Simulation summary

compound  symmetry  functional  zz component of the As electric-field-gradient tensor in its principal axis system [×10²¹ V/m²]  asymmetry parameter of the electric field gradient at As  absolute value of the nuclear quadrupole coupling constant of arsenic [MHz]  As NQR frequency ν_NQR (highest line) [MHz]  zz component of the P electric-field-gradient tensor in its principal axis system [×10²¹ V/m²]  asymmetry parameter of the electric field gradient at P
Y4AsPS2  P2/m  r2SCAN meta-GGA  1.35  0.21  10.1  5.11  0.65  0.20